Simulation summary

At the AM05 level, Mg4In3Cd in P4/mmm shows a formation energy per atom of -0.12 eV/atom. At the DFT-r2SCAN level, monoclinic Ca3PdAg3 in C2/m, #12 shows a formation energy per atom of -0.38 eV/atom. According to RPA@r²SCAN, ZnTiGa2 in P4/mmm has a formation energy per atom of -0.39 eV/atom. According to DFT-r2SCAN, monoclinic CaAl2O4 (monocalcium aluminate) in P21/m, #11 has a formation energy per atom of -3.33 eV/atom. When CaAl2O4 (P21/c) is measured, the formation enthalpy is -2323 kJ/mol, or -3.4394 eV/atom (298 K). According to DFT-r2SCAN, monoclinic Li3Ca2NpS6 in C2/m, #12 has a formation energy per atom of -1.83 eV/atom. At the DFT-r2SCAN level, tetragonal Li2AuPS4 in I-4, #82 shows a formation energy per atom of -0.72 eV/atom. According to vdW-DF3-opt2, rhombohedral Ti2PdTe3Se3 in R3, #146 has a formation energy per atom of -0.69 eV/atom. At the DFT-r2SCAN level, LiCaAg2SnBi in P-4m2 shows a formation energy per atom of -0.32 eV/atom. According to RPA, BeBr2 in Ibam (on the r2SCAN+rVV10 structure) has a formation energy per atom of -1.23 eV/atom. Experimentally, it has a formation enthalpy of -88.4 kcal/mol, or -1.28 eV/atom (298 K). At the revTPSS level, orthorhombic Cu2CdSiS4 in Pmn21, #31 shows a formation energy per atom of -0.44 eV/atom. According to DFT-r2SCAN, rhombohedral Ba2Zr7O16 in R-3, #148 has a formation energy per atom of -3.65 eV/atom. According to DFT-r2SCAN, tetragonal Ca2Pd4AuSb3 in P-4m2, #115 has a formation energy per atom of -0.72 eV/atom. At the r²SCAN+U level, monoclinic Rb2LiNpCl6 in C2/m, #12 shows a formation energy per atom of -2.29 eV/atom. At the DFT-r2SCAN level, triclinic ZnGa2STe2Se in P1, #1 shows a formation energy per atom of -0.62 eV/atom. At the r²SCAN+rVV10 level, RbAg2TaS4 in Ama2 shows a formation energy per atom of -0.87 eV/atom. At the PET-MAD-S 1.6 (machine-learned potential) level, monoclinic YAgSSe in P21, #4 shows a formation energy per atom of -1.52 eV/atom.